Calculated properties

When triclinic C6H10N6O4 (P-1) is calculated with r2SCAN+rVV10 shifted to the HSE06 gap, the optical absorption edge at 1 μm⁻¹ (direct transitions only) is 5.68 eV, the calculated onset–gap separation (E_onset − E_gap) is 0.05 eV, the optical absorption edge at 10 μm⁻¹ (direct transitions only) is 5.72 eV, the absorption coefficient at 589 nm from direct transitions is 0.00 per μm and the photovoltaic efficiency limit of a 0.5 μm film from direct optical transitions is 0.0 %. When monoclinic C12H12N6O8 (P21/c) is calculated with r2SCAN+rVV10 shifted to the HSE06 gap, the optical absorption edge at 1 μm⁻¹ (direct transitions only) is 3.53 eV, the calculated onset–gap separation (E_onset − E_gap) is 0.03 eV, the optical absorption edge at 10 μm⁻¹ (direct transitions only) is 3.53 eV, the absorption coefficient at 589 nm from direct transitions is 0.00 per μm and the photovoltaic efficiency limit of a 0.5 μm film from direct optical transitions is 1.2 %. When monoclinic Sn2Cl3F (C2/m) is calculated with r2SCAN+rVV10 shifted to the HSE06 gap, the optical absorption edge at 1 μm⁻¹ (direct transitions only) is 3.53 eV, the calculated onset–gap separation (E_onset − E_gap) is 0.27 eV, the optical absorption edge at 10 μm⁻¹ (direct transitions only) is 4.07 eV, the absorption coefficient at 589 nm from direct transitions is 0.00 per μm and the photovoltaic efficiency limit of a 0.5 μm film from direct optical transitions is 1.1 %. We ran r2SCAN shifted to the HSE06 gap on orthorhombic Cs2La2Ti3O10 (Fmm2) and found that its optical absorption edge at 1 μm⁻¹ (direct transitions only) is 4.12 eV, its calculated onset–gap separation (E_onset − E_gap) is 0.58 eV, its optical absorption edge at 10 μm⁻¹ (direct transitions only) is 4.78 eV, its absorption coefficient at 589 nm from direct transitions is 0.00 per μm and its photovoltaic efficiency limit of a 0.5 μm film from direct optical transitions is 0.1 %. When monoclinic Na2Rh2ZrO6 (C2/m) is calculated with r2SCAN shifted to the HSE06 gap, the optical absorption edge at 1 μm⁻¹ (direct transitions only) is 3.64 eV, the calculated onset–gap separation (E_onset − E_gap) is 0.12 eV, the optical absorption edge at 10 μm⁻¹ (direct transitions only) is 4.13 eV, the absorption coefficient at 589 nm from direct transitions is 0.00 per μm and the photovoltaic efficiency limit of a 0.5 μm film from direct optical transitions is 0.7 %. We ran r2SCAN+rVV10 shifted to the HSE06 gap on monoclinic Cs2ZrBr4F2 (C2/m) and found that its optical absorption edge at 1 μm⁻¹ (direct transitions only) is 4.32 eV, its calculated onset–gap separation (E_onset − E_gap) is 0.17 eV, its optical absorption edge at 10 μm⁻¹ (direct transitions only) is 4.45 eV, its absorption coefficient at 589 nm from direct transitions is 0.00 per μm and its photovoltaic efficiency limit of a 0.5 μm film from direct optical transitions is 0.0 %. When tetragonal TlVCl4 (I41/amd) is calculated with r2SCAN+U+rVV10 shifted to the HSE06 gap, the optical absorption edge at 1 μm⁻¹ (direct transitions only) is 3.30 eV, the calculated onset–gap separation (E_onset − E_gap) is 0.08 eV, the optical absorption edge at 10 μm⁻¹ (direct transitions only) is 4.81 eV, the absorption coefficient at 589 nm from direct transitions is 0.00 per μm and the photovoltaic efficiency limit of a 0.5 μm film from direct optical transitions is 2.1 %. We ran r2SCAN+U+rVV10 shifted to the HSE06 gap on monoclinic FrTlMnCl4 (P21/m) and found that its optical absorption edge at 1 μm⁻¹ (direct transitions only) is 4.76 eV, its calculated onset–gap separation (E_onset − E_gap) is 0.07 eV, its optical absorption edge at 10 μm⁻¹ (direct transitions only) is 5.26 eV, its absorption coefficient at 589 nm from direct transitions is 0.00 per μm and its photovoltaic efficiency limit of a 0.5 μm film from direct optical transitions is 0.0 %. We ran r2SCAN+rVV10 shifted to the HSE06 gap on orthorhombic NbI2F2 (Immm) and found that its optical absorption edge at 1 μm⁻¹ (direct transitions only) is 2.89 eV, its calculated onset–gap separation (E_onset − E_gap) is 0.11 eV, its optical absorption edge at 10 μm⁻¹ (direct transitions only) is 3.26 eV, its absorption coefficient at 589 nm from direct transitions is 0.00 per μm and its photovoltaic efficiency limit of a 0.5 μm film from direct optical transitions is 5.5 %. When monoclinic C11H13N3O3 (P21) is calculated with r2SCAN+rVV10 shifted to the HSE06 gap, the optical absorption edge at 1 μm⁻¹ (direct transitions only) is 4.02 eV, the calculated onset–gap separation (E_onset − E_gap) is 0.19 eV, the optical absorption edge at 10 μm⁻¹ (direct transitions only) is 4.02 eV, the absorption coefficient at 589 nm from direct transitions is 0.00 per μm and the photovoltaic efficiency limit of a 0.5 μm film from direct optical transitions is 0.0 %. We ran r2SCAN+rVV10 shifted to the HSE06 gap on rhombohedral K2PbSnCl6 (R3) and found that its optical absorption edge at 1 μm⁻¹ (direct transitions only) is 3.78 eV, its calculated onset–gap separation (E_onset − E_gap) is 0.01 eV, its optical absorption edge at 10 μm⁻¹ (direct transitions only) is 4.00 eV, its absorption coefficient at 589 nm from direct transitions is 0.00 per μm and its photovoltaic efficiency limit of a 0.5 μm film from direct optical transitions is 0.3 %. When trigonal KHgScCl6 (P-31c) is calculated with r2SCAN+rVV10 shifted to the HSE06 gap, the optical absorption edge at 1 μm⁻¹ (direct transitions only) is 4.12 eV, the calculated onset–gap separation (E_onset − E_gap) is 0.01 eV, the optical absorption edge at 10 μm⁻¹ (direct transitions only) is 4.86 eV, the absorption coefficient at 589 nm from direct transitions is 0.00 per μm and the photovoltaic efficiency limit of a 0.5 μm film from direct optical transitions is 0.0 %.